r²SCAN gives Y2Fe3Al (R-3m) (remark: metallic, and in good metals electrons carry most of the heat) a bulk-to-shear modulus ratio of 1.52, a P-wave velocity V_P of 5.20 km/s, a transverse elastic wave velocity v_t of 3.08 km/s, a mean sound speed of 3.41 km/s, a Debye characteristic temperature of 391 K and an amorphous limit of the lattice thermal conductivity of 0.94 W/m·K.
r²SCAN gives BaCu2SiSe4 (P3221) a bulk-to-shear modulus ratio of 1.86, a P-wave velocity V_P of 4.20 km/s, a transverse elastic wave velocity v_t of 2.35 km/s, a mean sound speed of 2.62 km/s, a Debye characteristic temperature of 269 K and an amorphous limit of the lattice thermal conductivity of 0.59 W/m·K.
r2SCAN+U predicts that Co3(P2O7)2 (P21/c, no. 14) has a bulk-to-shear modulus ratio of 1.32, a P-wave velocity V_P of 6.16 km/s, a transverse elastic wave velocity v_t of 3.78 km/s, a mean sound speed of 4.17 km/s, a Debye characteristic temperature of 548 K and an amorphous limit of the lattice thermal conductivity of 1.5 W/m·K.
r²SCAN gives SrMg4Zn (Pmma) (remark: metallic, and in good metals electrons carry most of the heat) a bulk-to-shear modulus ratio of 1.88, a P-wave velocity V_P of 4.61 km/s, a transverse elastic wave velocity v_t of 2.57 km/s, a mean sound speed of 2.86 km/s, a Debye characteristic temperature of 290 K and an amorphous limit of the lattice thermal conductivity of 0.63 W/m·K.
r2SCAN+U gives Ni3O2(BO3) (P2/m, no. 10) (remark: metallic, and in good metals electrons carry most of the heat) a bulk-to-shear modulus ratio of 2.53, a P-wave velocity V_P of 7.38 km/s, a transverse elastic wave velocity v_t of 3.76 km/s, a mean sound speed of 4.21 km/s, a Debye characteristic temperature of 600 K and an amorphous limit of the lattice thermal conductivity of 1.9 W/m·K.
r2SCAN+rVV10 predicts that BaAg2GeTe3S (P1, no. 1) has a bulk-to-shear modulus ratio of 2.55, a P-wave velocity V_P of 2.78 km/s, a transverse elastic wave velocity v_t of 1.41 km/s, a mean sound speed of 1.58 km/s, a Debye characteristic temperature of 152 K and an amorphous limit of the lattice thermal conductivity of 0.32 W/m·K.
r²SCAN gives lanthanum iridium palladium silicide (La3Ir2Pd2Si4) (Immm, no. 71) (remark: metallic, and in good metals electrons carry most of the heat) a bulk-to-shear modulus ratio of 2.38, a P-wave velocity V_P of 4.85 km/s, a transverse elastic wave velocity v_t of 2.51 km/s, a mean sound speed of 2.81 km/s, a Debye characteristic temperature of 309 K and an amorphous limit of the lattice thermal conductivity of 0.75 W/m·K.
r2SCAN+rVV10 gives C5H14AsF3O2P2 (P-1, no. 2) a bulk-to-shear modulus ratio of 2.19, a P-wave velocity V_P of 3.60 km/s, a transverse elastic wave velocity v_t of 1.92 km/s, a mean sound speed of 2.14 km/s, a Debye characteristic temperature of 302 K and an amorphous limit of the lattice thermal conductivity of 0.93 W/m·K.